Calculated properties

Crystal  Symmetry  Functional  Result
Cu2MgCr4S8  No. 166  r2SCAN  in-plane (ab) electron effective mass 0.90 mₑ; effective mass of electrons along the crystallographic c axis 0.61 mₑ
KCeGaS4  No. 11  r2SCAN+rVV10  effective electron mass in the a direction 18 mₑ; electron effective mass along [010] 32 mₑ
LiFe2Cl6  No. 5  r2SCAN+U+rVV10  effective mass of electrons along the crystallographic c axis 7.5 mₑ
CuInO(PO4)  Pnma  r2SCAN  electron effective mass along [010] 3.4 mₑ; effective electron mass in the a direction 16 mₑ; effective mass of electrons along the crystallographic c axis 17 mₑ
MgV5O10  No. 1  r2SCAN+U  electron effective mass m* along a direction tilted 30° from the reciprocal axis b* 3.0 mₑ; conduction-band effective mass at 31° from the normal to the (001) plane 12 mₑ; conduction-band effective mass at 11° from the a axis 14 mₑ
Y5V2O12  C2/m  r2SCAN+U  electron effective mass along [010] 1.2 mₑ
RbAg2InBr6  No. 146  r2SCAN+rVV10  in-plane (ab) electron effective mass 0.33 mₑ; effective mass of electrons along the crystallographic c axis 0.45 mₑ
RbSb(PO4)2  No. 147  r2SCAN  in-plane (ab) electron effective mass 0.95 mₑ; effective mass of electrons along the crystallographic c axis 1.7 mₑ
SrZn2P2  No. 164  r2SCAN  in-plane (ab) electron effective mass 0.25 mₑ; effective mass of electrons along the crystallographic c axis 1.5 mₑ
LiCaMoF6  No. 102  r2SCAN+U  in-plane (ab) electron effective mass 3.1 mₑ; effective mass of electrons along the crystallographic c axis 4.0 mₑ
C13H19NO2  P-1  r2SCAN+rVV10  effective electron mass in the a direction 3.0 mₑ; electron effective mass at 6° from the b axis 33 mₑ
alpha-NdB3O6  -  r2SCAN  electron effective mass along [010] 1.4 mₑ; conduction-band effective mass at 9° from the c axis 2.2 mₑ; mn* at 9° to the bc-plane normal 16 mₑ